{"formula": "trigonal Ta2ScSr3O9", "sg": "P-3m1, trigonal", "xc": "r2SCAN meta-GGA", "remark": "metallic, and in good metals electrons carry most of the heat", "bulk over shear modulus": 1.86, "longitudinal sound speed [km/s]": 6.68, "transverse sound speed [km/s]": 3.74, "mean sound speed [km/s]": 4.16, "Debye temperature [K]": 524, "minimum lattice thermal conductivity [W/(m K)]": 1.4}
{"formula": "triclinic AlGaMgTeSe3", "sg": "P1, triclinic", "xc": "r²SCAN+rVV10 and r²SCAN", "electron Frohlich coupling": 0.541, "electron polaron binding [meV]": 19, "electron polaron mass [m_e]": 0.27, "mean longitudinal polar phonon [meV]": 34}
{"formula": "orthorhombic In3Cd2Li3", "sg": "Immm, orthorhombic", "xc": "r²SCAN+rVV10", "shear modulus [GPa]": 20, "Young's modulus [GPa]": 52}
{"formula": "Hg2CdZnS4", "sg": "I-42m", "case": "holes", "xc": "HSE06 with spin–orbit coupling", "Seebeck coefficient at 300 K (doping 1e+18 per cm³) [μV/K]": 543, "Seebeck coefficient at 300 K (doping 1e+19 per cm³) [μV/K]": 347, "Seebeck coefficient at 300 K (doping 1e+20 per cm³) [μV/K]": 169, "Seebeck coefficient at 300 K (doping 1e+21 per cm³) [μV/K]": 62}
{"formula": "trigonal Ta2BaO6", "sg": "P-31m, trigonal", "xc": "HSE06 hybrid DFT", "calculated band gap [eV]": 6.0, "expt.": "Ta2BaO6 (orthorhombic): band gap = 4.1 eV"}
{"formula": "FePd6Ru", "sg": "P4/mmm", "xc": "PBEsol+SOC", "remark": "doubtful", "density of states within about 0.2 eV of the Fermi level [states/eV per atom]": 1.146, "largest spin moment on one atom [μB]": 3.244, "largest orbital moment on one atom, in size [μB]": 0.072}
{"formula": "NbVN2", "sg": "Imm2", "case": "+2.4% uniaxial strain along [001]", "xc": "GGA-PBEsol", "density of states within about 0.2 eV of the Fermi level [states/eV per atom]": 0.158, "mean Fermi velocity [10⁵ m/s]": 2.698, "resistivity times mean free path, ρλ (mean over directions) [10⁻¹⁶ Ω m²]": 47.89, "energy relative to the unstrained cell [meV/atom]": 8.612, "uniaxial stress, positive in tension [GPa]": 11.89}
{"formula": "trigonal Hf3S3SeTe2", "sg": "P31m, trigonal", "case": "+3.38% shear deformation between [11-20] and [0001]", "xc": "r²SCAN+D3(BJ)", "lowest optical phonon at the zone centre (negative if imaginary) [cm⁻¹]": 62.10}